When CaHgO$_{2}$ (R$\bar{3}$m, No. 166) is calculated with an optimally tuned hybrid (PBE-based), the SR exact-exchange weight from optimal tuning is 24.5 % and the mean-square spread of the Wannier orbital chosen for optimal tuning is 1.04 Å².
When C$_{4}$CdN$_{8}$Zn$_{3}$ (C222, No. 21) is calculated with an optimally tuned hybrid (PBE-based), the SR exact-exchange weight from optimal tuning is 30.3 % and the mean-square spread of the Wannier orbital chosen for optimal tuning is 1.17 Å².
We ran an optimally tuned hybrid (PBE-based) on AgCaLuTe$_{3}$ (R3m, No. 160) and found that its SR exact-exchange weight from optimal tuning is 36.9 % and its mean-square spread of the Wannier orbital chosen for optimal tuning is 3.16 Å².
When tetragonal BaO$_{2}$ (I4/mmm, No. 139) is calculated with an optimally tuned hybrid (PBE-based), the SR exact-exchange weight from optimal tuning is 34.6 % and the mean-square spread of the Wannier orbital chosen for optimal tuning is 1.81 Å².
We ran an optimally tuned hybrid (PBE-based) on AgHg2AlS4 (I-42m) and found that its SR exact-exchange weight from optimal tuning is 28.1 % and its mean-square spread of the Wannier orbital chosen for optimal tuning is 2.03 Å².